Simulation summary

compound	symmetry	case	functional	remark	result	expt.
Rb2TlCdF6	I4/m	-	DFT-r2SCAN	-	energy above hull (E_hull) 79 meV per atom; cohesion energy 3.49 eV per atom; total DOS at the Fermi energy 0.25 per eV per atom; γ_band 5.8 mJ/(mol K²); mass per unit volume 5.43 g cm⁻³; formation energy per atom including spin-orbit coupling -2.476 eV per atom	-
Ga4AsP3	Cm	-	DFT-PBEsol	-	mean linear expansion coefficient α at 300 K 4.665 ppm/K; Grüneisen constant γ at 300 K 0.632; heat capacity C_p at 300 K 178.16 J/(mol K); entropy at 298.15 K 225.68 J/(mol K)	-
Tm₂ReB₆	Pbam, No. 55	-	DFT-r2SCAN	4f levels left out	energy above hull (E_hull) 0.0 meV per atom; total DOS at the Fermi energy 0.19 per eV per atom; γ_band 3.96 mJ/(mol K²); mass per unit volume 10.38 g cm⁻³; formation energy per atom including spin-orbit coupling -0.747 eV per atom	-
a-ZnO-Ga₂O₃-In₂O₃ (molar ratio 88.3:7.3:4.5)	-	-	r2SCAN+rVV10	a learned potential made the glass	vibrational entropy at 300 K 2.79 k_B per atom; ZPE 59.3 meV per atom	-
VTc₂Se₄	P1, No. 1	-	DFT-r2SCAN	-	energy above hull (E_hull) 0.0 meV per atom; cohesion energy 4.63 eV per atom; total DOS at the Fermi energy 0.08 per eV per atom; γ_band 1.33 mJ/(mol K²); mass per unit volume 6.33 g cm⁻³	-
Y2Cu3AgGa4	P-4m2	-	DFT-r2SCAN	-	energy above hull (E_hull) 27 meV per atom; cohesion energy 3.87 eV per atom; total DOS at the Fermi energy 0.44 per eV per atom; γ_band 10.3 mJ/(mol K²); mass per unit volume 7.19 g cm⁻³	-
Ru₂Co₃Ga	Cmmm, No. 65	on the lattice of Fe2Co3Ga	PBEsol+DMFT	-	electronic specific heat coefficient C_el/T 36.234 mJ/(mol K²)	-
omega-zirconium (Zr)	-	-	DFT-r2SCAN	-	C_p(300 K) 24.8 J/(mol K); gravimetric heat capacity (T = 300 K) 0.272 J/(g K); electronic specific heat C_el 0.6 J/(mol K)	Zr (α, P63/mmc): heat capacity 6.06 cal/(mol K) (298 K)